- Ir4RhNb5 (No. 123): r²SCAN average volume per atom 15.8 Å3/atom
- LiAuGe2Cl6 (P1): r²SCAN average volume per atom 28.1 Å3/atom
- ZnBaSbTe4 (No. 11): r²SCAN average volume per atom 34.3 Å3/atom
- YMn3B4O12 (No. 146): r²SCAN+U average volume per atom 9.9 Å3/atom
- B2PSb (No. 122): PET-OMAD-S (machine-learned potential) average volume per atom 14.3 Å3/atom
- Cu3RhCa2 (No. 166): r²SCAN average volume per atom 16.8 Å3/atom
- Ag7CuS4 (No. 8): r²SCAN+D3(BJ) average volume per atom 18.5 Å3/atom
- UK2TeO7 (No. 14): r²SCAN average volume per atom 15.8 Å3/atom
- Sb2InSn (P4/mmm), -2% biaxial strain in the (001) plane: HSE06 average volume per atom 27.3 Å3/atom
- PbBiO2I (I4mm): r²SCAN+rVV10 average volume per atom 22.2 Å3/atom
- Cu3Te2S2 (No. 12): r²SCAN average volume per atom 20.4 Å3/atom
- MoIrRuNb (No. 47): HSE06 average volume per atom 15.0 Å3/atom
- CuIr2Ba (No. 160), -1.2% biaxial strain in the (0001) plane: r²SCAN average volume per atom 22.3 Å3/atom
- Mn7Co (I4/mmm): SevenNet-0 (machine-learned potential) average volume per atom 10.8 Å3/atom
- COS (R3m), at 4.5 GPa: LDA average volume per atom 14.5 Å3/atom
- Rh7Zn5B3 (Pmma): r²SCAN average volume per atom 12.1 Å3/atom
- AlAsSiSe (No. 156), -1% uniaxial strain along [11-20]: r²SCAN+D3(BJ) average volume per atom 23.8 Å3/atom
- HfCuAg (P4/nmm): r²SCAN average volume per atom 16.7 Å3/atom
- Gd2Te3 (No. 62): r²SCAN+rVV10 average volume per atom 30.8 Å3/atom
- Ir2SnPb7 (Cm), +0.5% biaxial strain in the (001) plane: PET-OMat-S (machine-learned potential) average volume per atom 27.1 Å3/atom
- Hg2PbSe2Te (No. 156): LDA average volume per atom 25.1 Å3/atom
- SeO2Cl2 (No. 43), at 2 GPa: HSE06+D3 average volume per atom 20.9 Å3/atom
- La4Ir3Zn (Pmm2), +1.5% uniaxial strain along [100]: PBEsol average volume per atom 23.8 Å3/atom
- V2NbSi (No. 63): r²SCAN average volume per atom 14.6 Å3/atom